Computed values

We ran OFR2 on intermetallic Ti₂Ta₃ in C2/m and found that its volume of the unit cell (10 atoms) is 174.2 Å³.
We ran PBE on RuPt2Te6 in C2/m and found that its volume of the unit cell is 457.1 Å³ and its number of formula units Z is 2.
We ran SevenNet-l3i5 (machine-learned potential) on Hg₆BeSe₅Te₂ in R3m and found that its volume of the unit cell (hexagonal axes, Z = 3) is 1285 Å³.
We ran PBEsol on intermetallic YHg in Pm3̄m and found that its volume of the unit cell (2 atoms) is 49.31 Å³.
We ran PBE on the zinc zirconium titanium oxide Zn₂ZrTiO₆ in C2/m and found that its volume of the unit cell is 256.3 Å³ and its number of formula units Z is 2.
We ran SevenNet-l3i5 (machine-learned potential) on Al₅GaSb₃As₃ in Pm and found that its volume of the unit cell (Z = 1) is 325.5 Å³.
When the lanthanum gold germanide La₃Au₄Ge₄ in P4̄m2 is calculated with r²SCAN, the volume of the unit cell (Z = 1) is 249.8 Å³ and the volume per atom is 22.71 Å³.
We ran rVV10 on B2Al3As5 in I-4m2 and found that its volume of the unit cell is 396.0 Å³ and its number of atoms in the cell is 20.
When ST12 Ge is calculated with MACE-MPA-0 (machine-learned potential), the volume of the unit cell (12 atoms) is 263.5 Å³.
When Pb₂Si₃Ge₅ in I4̄m2 is calculated with PBEsol, the volume of the unit cell (20 atoms) is 497.8 Å³.
We ran r²SCAN on intermetallic Ca₄LaZn₅ in P4/mmm and found that its volume of the unit cell is 248.7 Å³ and its number of atoms in the cell is 10.
We ran r2SCAN+U+rVV10 on the rubidium potassium tungsten chloride Rb₂KWCl₈ in P1̄ and found that its volume of the unit cell (Z = 1) is 358.1 Å³.
When the zirconium platinum sulfide ZrPtS₄ in P2/m is calculated with PBE+D3(BJ), the volume of the unit cell is 118.1 Å³ and the number of atoms in the cell is 6.
When the lead platinum oxide Pb₂PtO₄ in P4₂/mbc is calculated with HSE06, the volume of the unit cell is 468.4 Å³, the number of formula units Z is 4 and the volume per atom is 16.73 Å³.
When rocksalt YbP is calculated with HSE06+D3, the volume of the unit cell (Z = 4) is 164.2 Å³.
We ran rev-vdW-DF2 on the chromium platinum selenide CrPt₃Se₈ in C2/m and found that its volume of the unit cell is 494.1 Å³, its number of formula units Z is 2 and its volume per atom is 20.59 Å³.
We ran r²SCAN on the zinc beryllium telluride ZnBe₂Te₃ in Cc and found that its volume of the unit cell (24 atoms) is 587.8 Å³.
When Ba3Mg2As4 in C2/m is calculated with PBEsol, the volume of the unit cell is 516.9 Å³ and the number of formula units Z is 2.
When CuCmO₂ in R3̄m is calculated with r2SCAN+U, the volume of the unit cell (hexagonal axes, 12 atoms) is 202.2 Å³.
We ran HSE06 on CaMg2P2O8 in P-3 and found that its volume of the unit cell (Z = 1) is 175.2 Å³.
When NaAgN₂O₄ in Cm is calculated with r²SCAN, the volume of the unit cell (Z = 2) is 213.6 Å³.
We ran HSE06 on the ruthenium germanide Ru₃Ge in P6₃/mmc and found that its volume of the unit cell is 108.0 Å³ and its number of formula units Z is 2.
When intermetallic LuScVFe₃ in R3m is calculated with r²SCAN, the volume of the unit cell (hexagonal axes) is 285.8 Å³ and the number of atoms in the cell is 18.
We ran HSE06 on InAlLa₂Ba₄O₂ in I4/mmm and found that its volume of the unit cell (20 atoms) is 606.2 Å³.
We ran PET-MAD-S 1.6 (machine-learned potential) on the hafnium tin sulfide HfSn₃S₈ in R3̄m and found that its volume of the unit cell (hexagonal axes, Z = 3) is 849.2 Å³.
We ran MACE-MPA-0+D3(BJ) (machine-learned potential) on LiLuNiPb in F-43m and found that its volume of the unit cell (Z = 4) is 266.0 Å³.
We ran r2SCAN+U on Ba3Bi3O8 in P-1 and found that its volume of the unit cell is 495.9 Å³, its number of formula units Z is 2 and its volume per atom is 17.71 Å³.
When Co2P2SeS in P21 is calculated with PBEsol, the volume of the unit cell is 160.6 Å³ and the number of atoms in the cell is 12.
When skutterudite IrAs₃ is calculated with PBEsol, at 300 K with vibrations, on the crystal relaxed again in that, the volume of the unit cell (32 atoms) is 614.4 Å³ and the volume per atom is 19.20 Å³.
When TiHf₂SiC₄ in P3m1 is calculated with r²SCAN, the volume of the unit cell (Z = 1) is 110.5 Å³.
We ran SevenNet-l3i5 (machine-learned potential) on Sc2GeSiO7 in Cm and found that its volume of the unit cell (Z = 2) is 271.2 Å³.
We ran PBE+D3(BJ) on the strontium silicide SrSi₂ in P6/mmm and found that its volume of the unit cell (3 atoms) is 66.18 Å³.